Sc<sub>5</sub>Co<sub>4</sub>Cu(101) (P4/mmm), 12.0 Å thick by PBEsol => surface energy 2.26 J m-2